Compound & Symmetry & Method & Result \\
\hline
CaNiCuSi$_{2}$ & I$\bar{4}$m2 & r2SCAN & unit cell volume (Z = 2) 155.7 Å³ \\
CuHg$_{2}$GaS$_{4}$ & Pmn2$_{1}$ & r2SCAN & unit cell volume (16 atoms) 352.5 Å³ \\
Ir$_{2}$PtCu & P4/mmm & rVV10 & unit cell volume (Z = 1) 58.38 Å³ \\
Th$_{3}$ScSb$_{5}$ & P6$_{3}$/mcm & r²SCAN+rVV10 & unit cell volume (18 atoms) 491.4 Å³ \\
TiIrPtAu & Pmmm & PET-OMat-S (machine-learned potential) & unit cell volume (Z = 1) 62.32 Å³ \\
BaRhB & P4/nmm & r²SCAN+rVV10 & unit cell volume (6 atoms) 146.9 Å³; volume per atom 24.49 Å³ \\
tantalum monosulfide (TaS) & R$\bar{3}$m & PBEsol & unit cell volume (hexagonal axes) 91.04 Å³; number of formula units Z 3 \\
ZrSn$_{2}$S$_{4}$Se$_{2}$ & Cm & HSE06+D3 & unit cell volume (18 atoms) 445.4 Å³ \\
Ga5N2As2Sb & R3m & r2SCAN & unit cell volume (hexagonal axes) 569.1 Å³; number of atoms in the cell 30 \\
Ca$_{3}$Al$_{2}$Te$_{2}$O$_{12}$ & I4$_{1}$/acd & r2SCAN & unit cell volume (Z = 8) 1926 Å³ \\
Au2NiGa & I4/mmm & PBEsol & unit cell volume 117.4 Å³; number of atoms in the cell 8 \\
PaPt$_{5}$Si & P4/mmm & r2SCAN & unit cell volume 118.4 Å³; number of formula units Z 1 \\
Ti7Al6 & R-3m & r2SCAN & unit cell volume (hexagonal axes, Z = 3) 641.2 Å³; volume per atom 16.44 Å³ \\
Ba$_{2}$MgHgAs$_{4}$ & I$\bar{4}$m2 & PBEsol & unit cell volume 414.8 Å³; number of formula units Z 2 \\
C16H11ClO & P1 & PET-OMat-S+D3(BJ) (machine-learned potential) & unit cell volume 288.1 Å³; number of atoms in the cell 29 \\
AgBC$_{4}$P$_{2}$N$_{2}$ & Cmm2 & r2SCAN & unit cell volume 449.2 Å³; number of atoms in the cell 20; volume per atom 22.46 Å³ \\